r2SCAN meta-GGA predicts that a (100) slab of Ca-Pd-Au-Al compound Ca2PdAuAl4 in No. 38 (CaAu-terminated, with Al beneath and, on the other side, Al-terminated, with Al and CaPd beneath) has an average surface energy of 1.34 J m-2 and a mean tensile surface stress averaged over in-plane directions of 0.4 N/m.